Simulation summary

Al2CuAgO4 (#187) by r2SCAN → unit cell volume (8 atoms) 83.62 Å³, volume per atom 10.45 Å³
NaNbO2 (#187) by r²SCAN+rVV10 → unit cell volume (Z = 1) 43.40 Å³
HgBe3O4 (#1) by r²SCAN+rVV10 → unit cell volume 741.6 Å³, number of atoms in the cell 80
Mo2ZnO4 (Fd-3m) by PET-MAD-S 1.6 (machine-learned potential) → unit cell volume 621.3 Å³, number of formula units Z 8